Simulation summary

1. Y2Ag5Zn5 (#47): r2SCAN small-sphere absorption in water over the 400–700 nm range 29 μm²/μm³, small-sphere absorption in water over the 700–1350 nm range 4.1 μm²/μm³
2. amorphous HfSiO4 with a Cr metal gate: r2SCAN with HSE06 band edges (remark: a learned potential made the glass; doubtful) φBp 4.62 eV